DFT results

Formula; Symmetry; Method; Unit cell volume [Å³]; Number of formula units Z
InAl2Sb3; Imm2; DFT-LDA; 359.8; 2